{"compound": "copper cadmium titanium oxide (Cu3CdTi4O12)", "space_group": "Im-3, no. 204", "method": "r2SCAN+U", "ΔEf [eV per atom]": -2.34}
{"compound": "Hf-Rh-Bi compound HfRhBi", "space_group": "F-43m, no. 216", "method": "DFT-PBEsol", "ΔEf [eV per atom]": -0.66}
{"compound": "Y-Cu-Al compound Y4CuAl3", "space_group": "P4/mmm, no. 123", "method": "DFT (r2SCAN)", "yttrium 4d density of states at the Fermi energy per eV per yttrium atom": 0.79, "copper 3d density of states at the Fermi energy per eV per copper atom": 0.22, "aluminum 3p density of states at the Fermi energy per eV per aluminum atom": 0.27}
{"compound": "Al3BP3As", "space_group": "Pmm2, no. 25", "system": "(001) plane strained biaxially by -0.75%", "method": "hybrid DFT (HSE06)", "calculated minimum direct energy gap [eV]": 1.527}